DFT-r2SCAN predicts that Ga-site Nb (Nb_Ga) in amorphous Ga2O3 (site average) (remark: the same calculation in HSE06 failed its lab check; a learned potential made the glass) has a (+2/+1) double donor level above the valence band of 2.53 eV, a (+1/0) donor level above the valence band of 2.94 eV, a (0/−1) acceptor level above the valence band of 3.42 eV and a (+2/0) transition level above the valence band of 2.67 eV.
DD-RSH-CAM predicts that an Au substitutional (Au_C) in diamond (C) has a (+2/+1) double donor level above the valence band of 0.82 eV, a (+2/+1) double donor level below the conduction band of 4.76 eV, a (+1/0) donor level above the valence band of 2.29 eV, a (+1/0) donor level below the conduction band of 3.28 eV, a (0/−1) acceptor level above the valence band of 3.32 eV and a (0/−1) acceptor level below the conduction band of 2.26 eV.